Calculated properties

La2Ag3Zn2 in Cmcm, orthorhombic by DFT-r2SCAN -> resistivity × MFP, worst axis 29.3 ×10⁻¹⁶ Ω m²
Sc2S5 in P-1 by r2SCAN+rVV10 -> volume 23.0 Å3/atom
Y4Zr3O12 in P-1, triclinic by GW (G₀W₀@r2SCAN) -> calculated minimum direct band gap 6.47 eV, Z(VBM) 0.77, quasiparticle residue at the bottom of the conduction band 0.82, calculated fundamental gap including spin–orbit effects 6.39 eV, calculated min. direct gap (incl. SOC) 6.47 eV
K2NiF4-type barium orthoplumbate by DFT-r2SCAN -> electric field gradient Vzz at Ba -7.79 ×10²¹ V/m², asymmetry parameter η of the Ba EFG tensor 0.00, magnitude of e²qQ/h at the Ba site 44.5 MHz, highest-frequency Ba NQR line 22.2 MHz, electric field gradient Vzz at Pb -15.9 ×10²¹ V/m², asymmetry parameter η of the Pb EFG tensor 0.00